DFT results

- WTa$_{4}$GeB$_{2}$ in I4/mcm: r²SCAN Fermi-level DOS including spin-orbit effects 0.18 per eV per atom